First-principles data

GeSi4C5 [Cm, No. 8] was studied in DFT-PBE, where its conventional cell volume equals 216.4 Å³, its number of formula units Z equals 2 and its volume per atom equals 10.82 Å³. TiP2S6 [Fdd2, No. 43] was studied in r2SCAN+rVV10, where its conventional cell volume equals 1787 Å³, its number of atoms in the cell equals 72 and its volume per atom equals 24.82 Å³. TaW2MoSe8 [P3m1, No. 156] was studied in PBE+D3(BJ), where its conventional cell volume (12 atoms) equals 242.4 Å³. Sc5Co4Pd [P4/mmm, No. 123] was studied in MACE-MPA-0 (machine-learned potential), where its conventional cell volume (10 atoms) equals 158.0 Å³ and its volume per atom equals 15.80 Å³. AgAlTe2 [R-3m, No. 166] was studied in DFT-PBEsol, where its conventional cell volume (hexagonal axes) equals 285.1 Å³, its number of atoms in the cell equals 12 and its volume per atom equals 23.76 Å³. Pb2V2O5(SeO3)2 [P-1, No. 2] was studied in optB88-vdW, where its conventional cell volume (Z = 2) equals 483.1 Å³. Within PET-MAD-S 1.6+D3(BJ) (machine-learned potential), SnF4 [C2/c, No. 15] is found to have a conventional cell volume (20 atoms) of 219.3 Å³. Sr4AsCl5 [Immm] was studied in r2SCAN+rVV10, where its conventional cell volume (Z = 2) equals 607.6 Å³.